First-principles data

Within MACE-MPA-0 (machine-learned potential), CoIrNi2Ge4 (Pm) is found to have a unit cell volume of 113.7 Å³ and a number of atoms in the cell of 8.

Within MACE-MPA-0 (machine-learned potential), WHf3O8 (C2/m) is found to have a unit cell volume of 304.6 Å³ and a number of formula units Z of 2.

Within PBE, Hg2Mg3Zn3S4Se4 (P1) is found to have a unit cell volume (16 atoms) of 393.4 Å³.

Ca8BiAsTe4Br2 (C222) was studied in r2SCAN, where its unit cell volume equals 999.9 Å³ and its number of formula units Z equals 2.

AuIn4 (I4/mmm) was studied in r2SCAN, where its unit cell volume equals 239.8 Å³, its number of formula units Z equals 2 and its volume per atom equals 23.98 Å³.

Within r2SCAN, hexagonal close-packed lead is found to have a unit cell volume of 61.83 Å³, a number of atoms in the cell of 2 and a volume per atom of 30.91 Å³.

B6N3AsP2 (P31m) was studied in GFN1-xTB (tight binding), where its unit cell volume equals 110.7 Å³ and its number of atoms in the cell equals 12.

Within r2SCAN, Th2Ge3 (Immm) is found to have a unit cell volume (Z = 2) of 243.1 Å³ and a volume per atom of 24.31 Å³.

Mg6CdMnGa8Al8O32 (P1) was studied in PBE0, where its unit cell volume (56 atoms) equals 551.0 Å³.

β-Ga2O3 (C2/m) was studied in MACE-MPA-0 (machine-learned potential), where its unit cell volume (Z = 4) equals 218.6 Å³.

Li4BaBi2 (R-3m) was studied in HSE06, where its unit cell volume (hexagonal axes) equals 543.9 Å³ and its number of atoms in the cell equals 21.

Within PBEsol, BaSrTiZrO6 (Pmmm) is found to have a unit cell volume (10 atoms) of 133.1 Å³ and a volume per atom of 13.31 Å³.

Within PBEsol, M'-yttrium tantalate is found to have a unit cell volume of 145.0 Å³, a number of atoms in the cell of 12 and a volume per atom of 12.09 Å³.

Within r2SCAN, CsLiSeO3·2H2O (Cm) is found to have a unit cell volume (Z = 2) of 319.2 Å³.

Within rev-vdW-DF2, LiH3S2 (C2/m) is found to have a unit cell volume of 394.9 Å³ and a number of atoms in the cell of 24.

Within PBEsol, Ti2S (P63/mmc) is found to have a unit cell volume of 93.11 Å³ and a number of atoms in the cell of 6.

Cu24Ge7Se (Imm2) was studied in PBEsol, where its unit cell volume equals 789.1 Å³ and its number of formula units Z equals 2.

Within r2SCAN, Y4P2TeSe (C2/m) is found to have a unit cell volume of 794.7 Å³, a number of atoms in the cell of 32 and a volume per atom of 24.83 Å³.

Within PBEsol0, KIrSe2 (P-3m1) is found to have a unit cell volume (4 atoms) of 89.59 Å³.

Fe5Al3 (Im-3m) was studied in r2SCAN (remark: doubtful), where its unit cell volume equals 199.7 Å³ and its number of atoms in the cell equals 16.

Hf4Ge3Sn (Cmm2) was studied in r2SCAN, where its unit cell volume equals 315.3 Å³, its number of formula units Z equals 2 and its volume per atom equals 19.70 Å³.

Mn3B (R-3m) was studied in r2SCAN, where its unit cell volume (hexagonal axes, Z = 3) equals 219.2 Å³.

Within LDA, Ge3N2P2 (P21/m) is found to have a unit cell volume of 225.7 Å³, a number of atoms in the cell of 14 and a volume per atom of 16.12 Å³.

Within PBE, Hg2Cd (I4/mmm) is found to have a unit cell volume of 155.0 Å³, a number of formula units Z of 2 and a volume per atom of 25.84 Å³.